First-principles data

Q: What does r²SCAN give for Zr2TiSi6 [Cmcm]?
A: The cell volume V (Z = 4) is 571.7 Å³.

Q: What does PBEsol give for CsNbWO6 [Imma]?
A: The cell volume V is 562.3 Å³ and the number of atoms in the cell is 36.

Task: estimate the r2SCAN+rVV10 result for YAsO3 [P-1].
Answer: conventional cell volume 590.8 Å³ and number of formula units Z 8

Task: estimate the PBEsol result for Sb2S5 [Fdd2].
Answer: unit cell volume (56 atoms) 2021 Å³ and volume per atom 36.09 Å³